Computed values

Within r2SCAN+rVV10, Zr$_2$Br$_3$Cl (space group P2$_1$/m) is found to have a formation enthalpy of -1.62 eV atom⁻¹.
Co$_2$Ge$_3$S$_3$ (space group R-3) was studied in r2SCAN, where its formation enthalpy equals -0.34 eV atom⁻¹.
Ni$_2$AgGe (space group Fm-3m) was studied in LDA, where its formation enthalpy equals -0.02 eV atom⁻¹.
Within PBE, γ-Sr$_2$GeSe$_4$ is found to have a formation enthalpy of -1.31 eV atom⁻¹.
Within r2SCAN, Ba$_5$La$_3$As$_6$ (space group P1) (no spin) is found to have a formation enthalpy of -1.48 eV atom⁻¹.
Within LDA, Ba4Cl5F3 (space group P-43m) is found to have a formation enthalpy of -3.12 eV atom⁻¹.
CaThB$_2$N$_2$ (space group Amm2) was studied in r2SCAN, where its formation enthalpy equals -1.18 eV atom⁻¹.
AgCuSi (space group P63/mmc) was studied in PBEsol, where its formation enthalpy equals 0.14 eV atom⁻¹.
Within r2SCAN+rVV10, Th5BBi3 (space group P63/mcm) is found to have a formation enthalpy of -0.67 eV atom⁻¹.
Within PBE, Cs$_3$LiF$_4$ (space group Pm-3m) is found to have a formation enthalpy of -2.46 eV atom⁻¹.
YMoB$_4$ (space group Cmmm) was studied in r2SCAN, where its formation enthalpy equals -0.67 eV atom⁻¹.
In experiments on MoO3 (MoO3 type, Pnma), the formation enthalpy is -745.6 kJ/mol (298 K). molybdenum(VI) oxide (space group P2$_1$) was studied in r2SCAN+D4, where its formation enthalpy equals -2.08 eV atom⁻¹.
Al(HF$_2$)$_3$ (space group P6$_3$22) was studied in PBE, where its formation enthalpy equals -2.33 eV atom⁻¹.
LiGdO$_2$ (space group P2$_1$/c) was studied in r2SCAN, where its formation enthalpy equals -3.07 eV atom⁻¹.
CsLuO$_2$ (space group P6$_3$/mmc) was studied in r2SCANh, where its formation enthalpy equals -2.87 eV atom⁻¹.
Within r2SCAN+rVV10, Tl2HgSiTe4 (space group I-42m) is found to have a formation enthalpy of -0.26 eV atom⁻¹.
Within r2SCAN, Li5Cu9S9 (space group P3m1) is found to have a formation enthalpy of -0.65 eV atom⁻¹.
Within r2SCAN+U, Ba$_3$Ni$_3$ReO$_{12}$ (space group Cm) is found to have a formation enthalpy of -1.84 eV atom⁻¹.
K$_3$La$_3$Sb$_4$ (space group I-43d) was studied in r2SCAN+rVV10, where its formation enthalpy equals -0.67 eV atom⁻¹.
Ti$_4$In$_2$BC (space group P-3m1) was studied in r2SCAN, where its formation enthalpy equals -0.62 eV atom⁻¹.
ThPd$_3$Al$_2$ (space group P6/mmm) was studied in r2SCAN, where its formation enthalpy equals -0.81 eV atom⁻¹.
ThRhP (space group P6$_3$/mmc) was studied in r2SCAN, where its formation enthalpy equals -1.45 eV atom⁻¹.
Within PBEsol, D022-TiGa$_3$ is found to have a formation enthalpy of -0.44 eV atom⁻¹.
KLaTiReO$_6$ (space group P4$_2$/mmc) was studied in r2SCAN, where its formation enthalpy equals -2.78 eV atom⁻¹.
Within r2SCAN, ScAuGe (space group P6$_3$mc) is found to have a formation enthalpy of -0.80 eV atom⁻¹.
Na$_6$Ni$_3$Sn$_7$O$_{20}$ (space group P-1) was studied in r2SCANh, where its formation enthalpy equals -1.80 eV atom⁻¹.
KLa$_2$CuTeS$_3$ (space group Cmcm) was studied in r2SCAN, where its formation enthalpy equals -1.83 eV atom⁻¹.
RbK3Cl4 (space group Pm-3m) was studied in PBEsol, where its formation enthalpy equals -1.98 eV atom⁻¹.
Within r2SCAN+U, CoFeO(AsO$_4$) (space group C2/c) is found to have a formation enthalpy of -1.50 eV atom⁻¹.
Within HSE06, cadmium orthosilicate (space group I-4) is found to have a formation enthalpy of -1.84 eV atom⁻¹.
Within r2SCAN+D4, Bi2TeO6 (space group Cmce) is found to have a formation enthalpy of -1.32 eV atom⁻¹.
Within PBE+U, Ba$_2$MnFeO$_5$ (space group Aem2) is found to have a formation enthalpy of -2.35 eV atom⁻¹.